Computed values

compound; symmetry; functional; RPBE E_ads(H2, molecular) [eV]
AlCr4B4(001); Immm; RPBE; -0.44